{"formula": "Hf₂PdPt₉", "sg": "P4/mmm", "xc": "r2SCAN", "density of states at the Fermi level [per eV per atom]": 0.80}
{"formula": "YNi2Rh3", "sg": "P6/mmm", "xc": "r2SCAN", "density of states at the Fermi level [per eV per atom]": 0.90}
{"formula": "SeSn₂Te₂", "sg": "R3̄m", "xc": "r²SCAN+rVV10", "density of states at the Fermi level [per eV per atom]": 0.40}
{"formula": "BaLa2Mg2In2", "sg": "R-3m", "xc": "r2SCAN", "density of states at the Fermi level [per eV per atom]": 0.40}
{"formula": "CCo₂CrGa", "sg": "P4/mmm", "xc": "r2SCAN", "density of states at the Fermi level [per eV per atom]": 0.59}
{"formula": "AlBC", "sg": "P6̄m2", "xc": "r2SCAN", "density of states at the Fermi level [per eV per atom]": 0.11}
{"formula": "C₂InSbZr₄", "sg": "P6̄m2", "xc": "r2SCAN", "density of states at the Fermi level [per eV per atom]": 0.34}
{"formula": "Ge₂La₃Ni", "sg": "Pnma", "xc": "r2SCAN", "density of states at the Fermi level [per eV per atom]": 0.37}
{"formula": "AlNdPt", "sg": "Pnma", "xc": "r2SCAN", "density of states at the Fermi level [per eV per atom]": 0.59}
{"formula": "Au₂CuPt", "sg": "R3m", "xc": "r2SCAN", "density of states at the Fermi level [per eV per atom]": 0.36}
{"formula": "BaRh₂Zn₅", "sg": "Immm", "xc": "r2SCAN", "density of states at the Fermi level [per eV per atom]": 0.42}
{"formula": "CuIr₈Y₃", "sg": "R3m", "xc": "r2SCAN", "density of states at the Fermi level [per eV per atom]": 0.82}
{"formula": "Au₃In₃Sr", "sg": "Pmmn", "xc": "r2SCAN", "density of states at the Fermi level [per eV per atom]": 0.34}
{"formula": "Ge₅La₈Pt", "sg": "I4̄", "xc": "r2SCAN", "density of states at the Fermi level [per eV per atom]": 0.28}
{"formula": "GeLa₃Rh", "sg": "Pnma", "xc": "r2SCAN", "density of states at the Fermi level [per eV per atom]": 0.84}
{"formula": "GaPdSc₂", "sg": "Fm3̄m", "xc": "r2SCAN", "density of states at the Fermi level [per eV per atom]": 0.61}
{"formula": "CaLa₄Pt₄", "sg": "I4/m", "xc": "r2SCAN", "density of states at the Fermi level [per eV per atom]": 0.69}
{"formula": "Al₄Fe₅Nb", "sg": "P4/mmm", "xc": "r2SCAN", "density of states at the Fermi level [per eV per atom]": 0.37}
{"formula": "Mg₂PtZn₆", "sg": "P3̄m1", "xc": "r2SCAN", "density of states at the Fermi level [per eV per atom]": 0.32}
{"formula": "Ba₃InO₉Zr₂", "sg": "P3̄m1", "xc": "r2SCAN", "density of states at the Fermi level [per eV per atom]": 0.49}
{"formula": "Ag₂GeLa₂Si", "sg": "P3m1", "xc": "r2SCAN", "density of states at the Fermi level [per eV per atom]": 0.11}
{"formula": "Mg₁₅Si", "sg": "P6̄m2", "xc": "r2SCAN", "density of states at the Fermi level [per eV per atom]": 0.42}
{"formula": "La3Mg4Si4", "sg": "Immm", "xc": "r2SCAN", "density of states at the Fermi level [per eV per atom]": 0.47}
{"formula": "CuPd₆Zn", "sg": "P4/mmm", "xc": "r2SCAN", "density of states at the Fermi level [per eV per atom]": 1.07}
{"formula": "CuNi₅", "sg": "P6̄m2", "xc": "r2SCAN", "density of states at the Fermi level [per eV per atom]": 1.08}
{"formula": "FePd₃Sb₈", "sg": "R3̄", "xc": "r2SCAN", "density of states at the Fermi level [per eV per atom]": 0.28}
{"formula": "CuInNbZn", "sg": "Pmmm", "xc": "r2SCAN", "density of states at the Fermi level [per eV per atom]": 0.39}
{"formula": "InSe₃Y₄", "sg": "Cmmm", "xc": "r²SCAN+rVV10", "density of states at the Fermi level [per eV per atom]": 0.39}
{"formula": "I₂PRa₃", "sg": "C2/m", "xc": "r²SCAN+rVV10", "density of states at the Fermi level [per eV per atom]": 0.46}
{"formula": "Au₂CsHg₂Rb", "sg": "P3̄m1", "xc": "r2SCAN", "density of states at the Fermi level [per eV per atom]": 0.26}
{"formula": "W₃Zr₄", "sg": "P6/mmm", "xc": "r2SCAN", "density of states at the Fermi level [per eV per atom]": 0.85}
{"formula": "Mg₇Sn₄Sr₃", "sg": "C2/m", "xc": "r2SCAN", "density of states at the Fermi level [per eV per atom]": 0.30}